Calculated properties

Crystal; Symmetry; Method; Net moment per formula unit [μB]
orthorhombic AlGeLa3; Fmmm; r2SCAN; 0.00